Computed values

defect chalcopyrite HgAl2Se4 (#82)
functional: PBE
unit cell volume: 376.0 Å³
number of atoms in the cell: 14

Tl2FeF5 (#123)
functional: r2SCAN
unit cell volume (Z = 1): 150.2 Å³

CoCuAl5 (#160)
functional: EAM (force field)
remark: doubtful: it relaxed to a cell whose proportions differ from the given one's by over 8%
unit cell volume (hexagonal axes, Z = 3): 318.2 Å³
volume per atom: 15.15 Å³

BaMn2Pb2 (#139)
functional: PET-OMat-S (machine-learned potential)
unit cell volume (10 atoms): 283.6 Å³

YOBr (R-3m)
functional: vdW-DF3-opt2
unit cell volume (hexagonal axes): 373.7 Å³
number of atoms in the cell: 18
volume per atom: 20.76 Å³

W2NbSe4Te2 (#156)
functional: rVV10
unit cell volume (9 atoms): 217.1 Å³

SrZnIn3 (#107)
functional: HSEsol
unit cell volume (Z = 2): 251.9 Å³

SiPd (#194)
functional: optB86b-vdW
unit cell volume (4 atoms): 62.88 Å³

Cr6RuIrN2 (#123)
functional: SevenNet-l3i5 (machine-learned potential)
unit cell volume (Z = 1): 111.6 Å³

HfVO4 (#113)
functional: MACE-MPA-0 (machine-learned potential)
unit cell volume (Z = 2): 138.5 Å³
volume per atom: 11.54 Å³

GeSi7C8 (R3m)
functional: SevenNet-l3i5 (machine-learned potential)
unit cell volume (hexagonal axes): 514.6 Å³
number of formula units Z: 3
volume per atom: 10.72 Å³

Mn4FeNi5 (#123)
functional: r2SCAN
unit cell volume (10 atoms): 122.0 Å³

ilmenite NiTiO3 (R-3)
functional: vdW-DF-cx
unit cell volume (hexagonal axes): 296.4 Å³
number of atoms in the cell: 30

Cu3Au-type Pt3Sn
functional: r2SCAN-L
unit cell volume (Z = 1): 66.85 Å³

TaInS2 (#187)
functional: WC
unit cell volume (4 atoms): 81.33 Å³
volume per atom: 20.33 Å³

Au5Zn3 (#123)
functional: r2SCAN+D4
unit cell volume (Z = 1): 127.4 Å³
volume per atom: 15.92 Å³

LuIn2Ga (#123)
functional: PBEsol
unit cell volume: 85.67 Å³
number of atoms in the cell: 4

Ca2InIrO6 (#14)
functional: r2SCAN
unit cell volume: 244.8 Å³
number of formula units Z: 2

In4Al2B2Sb3As5 (Amm2)
functional: PBEsol
unit cell volume: 813.4 Å³
number of formula units Z: 2

NiAs-type nickel sulphide
functional: PBEsol
unit cell volume (Z = 2): 50.97 Å³
volume per atom: 12.74 Å³

rutile-type osmium(IV) oxide
functional: r2SCAN
unit cell volume (Z = 2): 63.72 Å³

CsY2TlTe4 (#187)
functional: PET-OMat-S (machine-learned potential)
unit cell volume: 301.0 Å³
number of formula units Z: 1

Fe2CoRhPd (#107)
functional: r2SCAN
unit cell volume (Z = 2): 129.9 Å³

YTaO4 (P21/c)
functional: PBE
unit cell volume (24 atoms): 305.9 Å³

HfPdSi (#62)
functional: PBEsol
unit cell volume: 189.1 Å³
number of formula units Z: 4
volume per atom: 15.76 Å³

BaCd2Pb3S6 (#12)
functional: r2SCAN
unit cell volume (24 atoms): 613.2 Å³

PdAu7 (#225)
functional: LDA
unit cell volume (32 atoms): 526.3 Å³

Hf3NbRu2 (I-4m2)
functional: r2SCAN
unit cell volume (24 atoms): 431.8 Å³
volume per atom: 17.99 Å³

Hg2SeTe (#160)
functional: optB88-vdW
unit cell volume (hexagonal axes): 401.7 Å³
number of atoms in the cell: 12

Dy3Ni19B10 (#12)
functional: r2SCAN
unit cell volume (Z = 2): 646.4 Å³

Ti2ZrMoSe3S5 (#8)
functional: rVV10
unit cell volume: 513.6 Å³
number of formula units Z: 2

Au5Cu6Zn (#71)
functional: PET-OMAD-S (machine-learned potential)
unit cell volume: 334.5 Å³
number of formula units Z: 2